CoTh6Cl15 (Im-3m) by DFT-HSE06 => computed VBM–CBM gap 1.42 eV
CaMn0.25Ti0.75O3 (Pnma), random alloy by DFT-HSE06 => computed VBM–CBM gap 3.46 eV
TiTa<sub>15</sub>Pt<sub>16</sub>Ga<sub>16</sub> (I-43m, No. 217) by DFT-r2SCAN => computed VBM–CBM gap 0.00 eV
KTc(PO<sub>4</sub>)<sub>2</sub> (R-3, No. 148) by DFT-HSE06 => computed VBM–CBM gap 1.14 eV
AlSnS<sub>2</sub> (I4/mcm, No. 140) by revTPSS => computed VBM–CBM gap 0.00 eV
K<sub>3</sub>In(AsO<sub>4</sub>)<sub>2</sub> (C2/m, No. 12) by DFT-HSE06 => computed VBM–CBM gap 4.62 eV
Au2ScCrS4 (C2/c) by DFT-HSE06 => computed VBM–CBM gap 1.85 eV
Mg<sub>4</sub>Rh<sub>2</sub>IrAu (R-3m, No. 166) by DFT (LDA) => computed VBM–CBM gap 0.00 eV
HfZrRh<sub>6</sub> (P4/mmm, No. 123), on the lattice of HfNbRh6 by DFT-HSE06 => computed VBM–CBM gap 0.00 eV
InBi (P4/mmm) by DFT-HSE06 => computed VBM–CBM gap 0.00 eV
SrZrCl<sub>6</sub> (R-3, No. 148) by DFT-HSE06 => computed VBM–CBM gap 4.93 eV
Ba<sub>3</sub>InTc<sub>2</sub>O<sub>9</sub> (P6<sub>3</sub>/mmc, No. 194) by DFT-HSE06 => computed VBM–CBM gap 0.00 eV
Cs2MgSnTe4 (I-42m) by DFT-HSE06 => computed VBM–CBM gap 1.84 eV
Mg<sub>2</sub>Pt<sub>4</sub>Pd<sub>2</sub>B(101) surface (I4/mmm, No. 139), 9.3 Å film by DFT-HSE06 => computed VBM–CBM gap 0.00 eV
RbLiScBr<sub>5</sub> (C2/c, No. 15) by DFT-HSE06 => computed VBM–CBM gap 4.29 eV
Sr<sub>2</sub>Cu<sub>2</sub>CoO<sub>7</sub> (P1, No. 1) by DFT-HSE06 => computed VBM–CBM gap 0.00 eV